Simulation summary

| formula | symmetry | case | method | lowest optical-branch frequency at the BZ center (negative for an imaginary mode) [cm⁻¹] |
|---|---|---|---|---|
| pyrochlore Lu2V2O7 | Fd-3m | under 12 GPa | PBEsol | -316.0 |